## Pd(001)/PbWO4(101) stack
r²SCAN+rVV10 results
remark: this method failed a lab check: a work of adhesion's change between two substrates
interfacial work of separation: 0.94 J m-2
work of adhesion (lesser of the work of separation and twice the metal surface energy): 0.94 J m-2
equilibrium wetting angle θ_eq: 124 degrees

## CaGeN2(100) [I-42d]/BaMg2P2(10-11) [P-3m1] stack
r²SCAN+rVV10 results
interfacial work of separation: 1.25 J m-2
minimum distance across the interface d_min: 2.03 Å
dipole-induced potential shift at the interface: -0.540 eV

## AlGaN2(010) [Pmc21] [wurtzite (10-10)]/Ag2SeO4(001) [Fddd] stack
r²SCAN+rVV10 results
interfacial work of separation: 1.80 J m-2
minimum distance across the interface d_min: 1.97 Å
dipole-induced potential shift at the interface: -0.63 eV

## Au(111)/TiSi-ended Ti5Si3(0001) stack
r²SCAN+rVV10 results
remark: this method failed its lab check
interfacial work of separation: 2.62 J m-2
equilibrium wetting angle θ_eq: 0 degrees

## P4/mmm Ba2Nb5O9(001) on Fm-3m MgO(100)
r²SCAN+rVV10 results
remark: this method failed a lab check: work of separation
interfacial work of separation: 2.00 J m-2

## Mo(110) [Im-3m]/TiTc(110) [Pm-3m] stack
r²SCAN+rVV10 results
interfacial work of separation: 6.57 J m-2
minimum distance across the interface d_min: 2.63 Å
contact potential difference (CPD): 0.11 eV

## SrTiO3(110) [Pm-3m]/BaMg2P2(0001) [P-3m1] stack
r²SCAN+rVV10 results
interfacial work of separation: 0.854 J m-2
minimum distance across the interface d_min: 1.97 Å
dipole-induced potential shift at the interface: 0.132 eV

## Mo(110) on Si-ended Mo3Si(110) (A15 structure)
r²SCAN+rVV10 results
interfacial work of separation: 4.37 J m-2
work of adhesion (lesser of the work of separation and twice the metal surface energy): 4.37 J m-2
equilibrium wetting angle θ_eq: 73 degrees
film–substrate separation: 1.84 Å